First-principles data

Task: estimate the r²SCAN result for iridium-193 Mössbauer spectra of cubic In8IrO8 [Fm-3m].
Answer: isomeric shift of iridium referred to Ir metal -0.58 mm/s and Mössbauer quadrupole splitting of iridium 0.00 mm/s

Q: What does r2SCAN with HSE06's shift give for amorphous Sb40Se34Te26 (remark: a learned potential made the glass; this method failed a lab check: Tauc gap, between like materials)?
A: The calculated Tauc gap is 0.986 eV.

Q: What does r2SCAN+SOC give for electrons in CaZn(AsO4)F [C2/c]?
A: The thermopower at 900 K for a doping level of 1e+18 cm⁻³ is -528 μV K⁻¹, the thermopower at 900 K for a doping level of 1e+19 cm⁻³ is -331 μV K⁻¹ and the thermopower at 900 K for a doping level of 1e+20 cm⁻³ is -151 μV K⁻¹.

Q: What does GGA-PBEsol give for InAl4SbAs4 [Imm2] (+1% biaxial strain in the (001) plane)?
A: The lowest q = 0 optical phonon frequency ν_opt (minus sign if imaginary) is 50.67 cm⁻¹.